Simulation summary

RPBE predicts that a LiO6Ti3(201) slab (Cm) has an OH adsorption energy (RPBE) of -1.34 eV, an OOH adsorption energy (RPBE) of 2.03 eV and a RPBE adsorption energy difference (OH minus OOH) of -3.37 eV.